Simulation summary

compound & space group & method & result \\
\hline
Zr6CN5 & R32 & r2SCAN & density 6.952 g/cm³; mean distance to the nearest neighbour 2.323 Å; lattice constant a 5.469 Å; lattice constant c 17.41 Å; mean distance from the Zr site to its 6 nearest neighbours 2.330 Å \\
CaTiNb2O8 & I-4m2 & HSE06 & density 4.297 g/cm³; mean distance to the nearest neighbour 1.884 Å; lattice constant a 6.981 Å; lattice constant c 6.372 Å; mean distance from the Ti site to its 8 nearest neighbours 2.167 Å \\
Al$_5$Mg$_3$ & P6$_3$/mmc, no. 194 & r2SCAN & density 2.20 g/cm³ \\
Tc$_3$TiO$_{12}$ & R3, no. 146 & r2SCAN & density 4.45 g/cm³; energy above competing phases 82 meV/atom; cohesive energy 5.26 eV/atom; states at Fermi level 0.27 per eV per atom \\